At the r2SCAN, with the LDA for the positron level, TaOsIr in I4_1/amd, No. 141 shows a positron bulk lifetime τb of 102 ps.